Computed values

We ran SevenNet-0 (machine-learned potential) on IrPd8 (I4/mmm) and found that its volume of the unit cell (18 atoms) is 276.8 Å³ and its volume per atom is 15.38 Å³. We ran r2SCAN on RbNaBeI4 (#62) and found that its unit cell volume is 1151 Å³, its number of formula units Z is 4 and its volume per atom is 41.10 Å³.